Simulation summary

r2SCAN meta-GGA predicts that the (110) surface of Y3Au3Sb4 (I-43d) (ending in half a plane of Sb over YAu, from the bulk band edges) has a surface electron affinity of 4.15 eV.
HSE06 hybrid DFT predicts that the K$_{2}$(OH)Br(012) surface (P2$_{1}$/m) (top layer KHBr, then O, from the bulk band edges) has a surface electron affinity of 0.95 eV.
HSE06 hybrid DFT gives the Pb$_{3}$SnTe$_{4}$(111) surface (P4/mmm) (top layer PbTe, then SnTe, from the bulk band edges) a surface electron affinity of 3.63 eV.
r2SCAN meta-GGA predicts that the Cd$_{2}$Ge$_{2}$AsP$_{3}$(100) surface (C2) (top layer half a plane of P, then CdGe, from the bulk band edges) has a surface electron affinity of 4.43 eV.
rVV10 predicts that a sheet of WSTe (Pmma) (1 ML) has a surface electron affinity of 3.89 eV.
HSE06 hybrid DFT predicts that the (11-20) surface of In5N4P (R3m) (7.2 Å film) has a surface electron affinity of 4.47 eV.
HSE06 hybrid DFT gives the LaCrO$_{3}$(211) surface (Pm$\bar{3}$m) (top layer half a plane of O, then LaCrO, from the bulk band edges) a surface electron affinity of 2.54 eV.
r2SCAN meta-GGA gives the TlFe$_{2}$Se$_{2}$(110) surface (Cmcm) (top layer Se, then Tl, from the bulk band edges) a surface electron affinity of 3.78 eV.
r2SCAN meta-GGA predicts that a (110)-oriented surface of Hg2SnSiP4 (I-4, tetragonal) (top layer HgSiP2, then P, from the bulk band edges) has a surface electron affinity of 4.62 eV.
r2SCAN meta-GGA gives the olivine-type Mg$_{2}$SiS$_{4}$(100) surface (Pnma) (top layer Mg, then 2 S, from the bulk band edges) a surface electron affinity of 3.71 eV.
HSE06 hybrid DFT predicts that the RuP$_{3}$(100) surface (P$\bar{1}$) (top layer P, then 2 P, from the bulk band edges) has a surface electron affinity of 3.72 eV.
r2SCAN meta-GGA predicts that the CuAuSe$_{4}$(001) surface (P2$_{1}$/m) (top layer Se, then Cu, from the bulk band edges) has a surface electron affinity of 4.87 eV.
r2SCAN+rVV10 predicts that the Rb$_{2}$CuBr$_{2}$Cl$_{2}$(110) surface (Cmce) (top layer Cl, then Br, from the bulk band edges) has a surface electron affinity of 5.38 eV.
GGA-PBEsol predicts that the (100) surface of Ag2SiSe3 (Cmc21) (6.0 Å film) has a surface electron affinity of 3.94 eV.
HSE06 hybrid DFT predicts that the CaTiGeO$_{5}$(110) surface (C2/c) (top layer O, then CaGeO, from the bulk band edges) has a surface electron affinity of 4.22 eV.
r2SCAN meta-GGA predicts that the Sr$_{7}$CaPt$_{2}$O$_{12}$(02$\bar{2}$1) surface (R32) (top layer O (out of Sr$_{2}$O$_{2}$), then O and Sr, from the bulk band edges) has a surface electron affinity of 1.71 eV.
HSE06 hybrid DFT predicts that the Cs$_{2}$BaI$_{4}$(010) surface (C2/m) (d$_{slab}$ = 10.2 Å) has a surface electron affinity of 1.93 eV.
DFT-LDA predicts that a sheet of GeAs$_{2}$Te$_{4}$ (R$\bar{3}$m) (2 monolayers) has a surface electron affinity of 4.45 eV.
HISS+SOC predicts that a sheet of LuOBr (2L, parallel, top-layer Br over bottom-layer Lu) has an electron affinity of 2.80 eV.
HSE06 hybrid DFT predicts that the SnGe$_{3}$Te$_{4}$(110) surface (Pmn2$_{1}$) (top layer Te, then Ge, from the bulk band edges) has a surface electron affinity of 3.77 eV.
r2SCAN+U gives the (001) surface of Sr2CoF6 (P21/c) (ending in F over Sr2F2, from the bulk band edges) a surface electron affinity of 2.77 eV.
r2SCAN meta-GGA gives the AuInCr$_{4}$S$_{8}$(311) surface (F$\bar{4}$3m) (top layer half a plane of S, then S, S and In, from the bulk band edges) a surface electron affinity of 5.02 eV.
r2SCAN meta-GGA predicts that the CaCrTeO$_{6}$(0001) surface (P$\bar{3}$1c) (top layer half a plane of Ca, then 3 O, from the bulk band edges) has a surface electron affinity of 3.68 eV.
WC gives the Cs$_{2}$PdH$_{4}$(100) surface (P4$_{2}$/mnm) (d$_{slab}$ = 12.2 Å) a surface electron affinity of 0.90 eV.